Calculated properties

r²SCAN run on intermetallic YPd4CuSn2 [R-3m, No. 166] (remark: metallic, and in good metals electrons carry most of the heat) finished: bulk over shear modulus = 4.79, longitudinal sound speed = 3.88 km/s, transverse sound speed = 1.57 km/s, mean sound speed = 1.78 km/s, Debye temperature = 203 K, minimum lattice thermal conductivity = 0.58 W/(m K)
HISS run on magnesium tetraphosphide (MgP4) [P21/c, No. 14] finished: calculated band gap = 1.49 eV
r²SCAN run on AgTeO4 [P21/c, No. 14] finished: mean on site force constant (Ag) = 178 N/m, mean on site force constant (Te) = 601 N/m, mean on site force constant (O) = 209 N/m
r²SCAN run on SrPuNi2P2 (strontium plutonium nickel phosphide) [P-3m1, No. 164] finished: sizes of spin moments (with spin-orbit coupling, Pu) = 4.38 μB, sizes of spin moments (with spin-orbit coupling, Ni) = 0.16 μB, net spin moment (with spin-orbit coupling) = 4.43 μB per formula unit